DFT results

Crystal	Symmetry	System	Functional	Median free path (heat carriers) [nm]	Median speed (heat carriers) [km/s]	Median lifetime (heat carriers) [ps]
epsilon-tricobalt nitride	-	at a temperature of 300 K	r²SCAN	20	2.6	8.9
BaMnP2S8	P-3	at 300 K	r²SCAN	9.8	2.2	4.4